r²SCAN gives Y2Tc2O7 [Fd-3m] a shear modulus of 102 GPa and a Young's modulus of 261 GPa.